Simulation summary

Na2Li2MnO4 [C2/m] by HSE -> size of the largest magnetic moment inside any manganese atomic sphere 2.71 μ_B
Mg4ZrPt15 [P4/mmm] by r²SCAN -> wavelength of the reflectance dip 670 nm, minimum reflectance of the dip 56 %
Nb4GeSiN2 [P-6m2] by PET-OMAD-S (machine-learned potential) -> frequency of the lowest Γ-point optical mode (negative values denote imaginary frequencies) 100.3 cm-1
monoclinic BiS2 (110) covered by hexagonal MoS2 (0001) by r2SCAN+rVV10 -> ideal work of separation 0.32 J/m², minimum atom–atom distance between film and substrate 3.22 Å, interface dipole (ID) 0.07 eV
tapiolite iron(II) tantalate, evaluated at temperature T = 600 K by r2SCAN+U -> frequency below which phonons contribute 50% of κL in 100 nm grains 86 cm-1, frequency below which phonons contribute 90% of κL in 100 nm grains 319 cm-1
LaZn5P [P4/mmm], in the unit cell of LaPd5P by BEEF-vdW -> mean density of states in a window of roughly ±0.2 eV centred on EF 0.530 states/eV per atom
MgRhOsO6 [P42nm] by r²SCAN -> Rh 4d orbital occupancy per atom 7.0, rhodium 4d band centre (filled states only, valence band top at zero) -3.00 eV, Os 5d orbital occupancy per atom 5.0, osmium 5d band centre (filled states only, valence band top at zero) -5.42 eV, O 2p orbital occupancy per atom 4.9, oxygen 2p band centre (filled states only, valence band top at zero) -4.13 eV
C20H12Cl2N2Pd [P-1] by r2SCAN + SOC -> SOC-induced valence-band spin splitting 0.00 meV, valence-band spin-splitting coefficient α 0.00 eV Å, conduction-electron spin splitting 0.00 meV, spin-splitting coefficient αCB 0.00 eV Å
Nb2W3 [I4/mmm] by r²SCAN (remark: metallic, and in good metals electrons carry most of the heat) -> bulk-to-shear modulus ratio 2.59, compressional wave velocity 5.14 km/s, S-wave velocity VS 2.60 km/s, vm 2.91 km/s, θD 340 K, glass limit of κ_lat 0.88 W/(m·K)
PaPuBr6 [C2/m] by r2SCAN+rVV10 -> total magnetic moment per atom 0.88 μB/atom
La2YRhPd2Sn3, (010)-oriented film, thickness ≈ 13 Å, indexed as {10-10} in the underlying hexagonal cell by GGA-PBEsol -> work function φ 2.78 eV
Sr2GaRuO6 [Fm-3m] by HSE -> calculated smallest valence-to-conduction band separation at the same k-point 2.41 eV
WAl5 [R32], -1% biaxial strain in the (10-10) plane by HSE -> mean density of states in a window of roughly ±0.2 eV centred on EF 0.250 states/eV per atom, E_strained − E_unstrained 2.878 meV per atom, direction-averaged in-plane stress σip (positive for tension) -3.017 GPa
Al2CS [I-42d], Er(Al) defect, optimal growth conditions for forming the defect by r2SCAN with HSE06 band edges -> defect formation enthalpy with the Fermi energy at midgap 2.71 eV
LaMgCuAg [F-43m] by r²SCAN -> Ag 4d orbital occupancy per atom 9.7, DOS-weighted average of E − EF over occupied Ag 4d states -5.15 eV
defect chalcopyrite zinc indium selenide by r2SCAN+rVV10 -> in-plane (ab) hole effective mass 0.65 m0, hole eff. mass (c direction) 0.78 m0
Y2Fe3B6 [Cmmm] by r2SCAN + SOC -> μ_orb of Y (spins ∥ c) -0.002 μ_B
CaPd2Al [Pmmn] by r²SCAN -> density ρ 5.804 g cm⁻³, mean nearest-neighbour distance 2.669 Å, a 4.246 Å, b 6.781 Å, c lattice constant 5.563 Å, average of the 14 shortest interatomic distances from the Ca site 3.290 Å
Al2(HPO3)3 [P63/m] by r²SCAN -> mean energy of the longitudinal polar phonons 89 meV
BaIrSiO6 [P312] by GGA-PBEsol -> total magnetic moment per atom 0.14 μB/atom
IrPdAs [P4/nmm] by r²SCAN -> compression modulus 177 GPa
VWS3Se [P3m1], at a pressure of 6 GPa by HISS -> calculated Eg 0.00 eV
LaPd4Ga8 [I4/mmm] by r²SCAN -> Re εr at 633 nm wavelength -4.7, optical dielectric constant (imaginary part, 633 nm) 27
SrNiHgGa2 [P4/mmm] by SevenNet-0 (machine-learned potential) (remark: without LO-TO splitting) -> top zone-centre optical mode 283 cm-1